DFT results

| compound | space group | theory | result |
|---|---|---|---|
| GeLi2RaSe4 | #121 | PET-MAD-S 1.6 (machine-learned potential) | cell volume 438.9 Å³; number of formula units Z 2 |
| AlHS2 | #4 | DFT-r2SCAN | cell volume V (8 atoms) 160.9 Å³ |
| InLi2Mg | #225 | DFT-r2SCAN | unit-cell volume (16 atoms) 297.4 Å³ |
| La5N4As | C2/m | DFT-PBEsol | cell volume V 407.3 Å³; number of atoms in the cell 20 |
| Al2O7SW2 | #44 | DFT-PBEsol | cell volume 266.0 Å³; number of atoms in the cell 24 |
| Pb2Sn2S3Te | P-1 | DFT-r2SCAN | volume of the conventional unit cell 219.4 Å³; number of formula units Z 1; volume per atom 27.42 Å³ |
| BeSe3TeZn3 | #25 | DFT-r2SCAN | unit cell volume 181.2 Å³; number of atoms in the cell 8 |
| Ag2Cl8NaSe | #10 | r²SCAN+rVV10 | volume of the unit cell 289.4 Å³; number of atoms in the cell 12; volume per atom 24.12 Å³ |